1. TlCuSbBr6 (space group #5): r2SCAN+U+rVV10 net moment 0.00 μB/formula unit
2. CuGeAsSe (space group #29): r2SCANh net moment 0.00 μB/formula unit
3. K2BiRuO6 (space group #225): SCAN (remark: doubtful: the run may have ended in a false, metastable or unconverged electronic or spin state) net moment 0.00 μB/formula unit
4. Tl2SrTi2O6 (space group #139): GGA-PBEsol net moment 0.00 μB/formula unit
5. UIr3B2 (space group #191): r2SCAN+rVV10 (remark: the magnetic order is undecided) net moment 2.07 μB/formula unit
6. NaTiO(AsO4) (space group #14): r²SCAN net moment 0.00 μB/formula unit
7. Cs4NiPtAs4 (space group #12): HSE net moment 0.00 μB/formula unit
8. Na8Ta2O9 (space group #2): GGA-PBE net moment 0.00 μB/formula unit
9. Ti3N2H (space group #71): r²SCAN net moment 0.00 μB/formula unit
10. Sc2CrNi9 (space group #123): BEEF-vdW (remark: another spin order may be lower) net moment 1.07 μB/formula unit
11. TiV2NbO8 (space group C2/m): BLYP (remark: another spin order may be lower) net moment 3.00 μB/formula unit
12. Cs4SeBr2 (space group #141): r2SCAN+rVV10 net moment 0.00 μB/formula unit
13. Tl2GeAs2 (space group #72): r2SCAN+rVV10 net moment 0.00 μB/formula unit
14. Ti3B2C2 (space group #166): r²SCAN net moment 0.00 μB/formula unit
15. Ca3PdCu (space group P21/m): r²SCAN net moment 0.00 μB/formula unit
16. Ce4IrSeS2 (space group P2/m): GGA-PBEsol (remark: another spin order may be lower) net moment 2.07 μB/formula unit
17. HfTi4V6O16 (space group #166): r2SCAN+U net moment 0.00 μB/formula unit
18. Nd2BiO2 (space group #139): r²SCAN (remark: other calculations of this phase find no net moment) net moment 6.2 μB/formula unit
19. Na2Pt2B (space group #127): r²SCAN net moment 0.00 μB/formula unit
20. FeZr7O16 (space group #1): r²SCAN net moment 0.00 μB/formula unit
21. β-SrCN2 (space group R-3m): GGA-PBE net moment 0.00 μB/formula unit
22. Dy3CuSiS7 (space group #173): r2SCAN+rVV10 (remark: 4f moments left out) net moment 0.00 μB/formula unit
23. Co2Mn3TiO8 (space group #12): r²SCAN net moment 7.0 μB/formula unit
24. PuZn2 (space group #227): r²SCAN net moment 0.00 μB/formula unit
25. CoPSe (space group #31): r²SCAN net moment 0.00 μB/formula unit
26. B20 NiSi (space group #198): r²SCAN net moment 0.00 μB/formula unit
27. Rh2Ge3Se3 (space group #148): r2SCAN+rVV10 net moment 0.00 μB/formula unit
28. Na2Mn(SO4)F2 (space group #12): r²SCAN net moment 0.00 μB/formula unit
29. Rb2LaPd5As2 (space group #139): r²SCAN net moment 0.00 μB/formula unit
30. Ba3Si4P6 (space group #11): r2SCAN+rVV10 net moment 0.00 μB/formula unit
31. CaYHf8C3N7 (space group R3m): r²SCAN net moment 0.00 μB/formula unit
32. 2H-BaCoO3 (space group #194): r²SCAN (remark: the magnetic order is undecided) net moment 1.0 μB/formula unit